Calculated properties

With DFT (r2SCAN), we obtain for GdRh$_2$Si$_2$ in I4/mmm, No. 139 a total magnetic moment per atom of 0.00 μB/atom.
Calculations on layered perovskite K$_2$SrTa$_2$O$_7$ with DFT (r2SCAN) yield a total magnetic moment per atom of 0.00 μB/atom.
With DFT (r2SCAN), we obtain for K4CuPu3O12 in Im-3m a total magnetic moment per atom of 0.17 μB/atom.
Calculations on CuSiSO$_2$ in Pmc2$_1$, No. 26 (at 1 GPa) with rMS-RPBEl (remark: doubtful: the k-mesh, or the interpolation on it, may be too coarse) yield a total magnetic moment per atom of 0.08 μB/atom.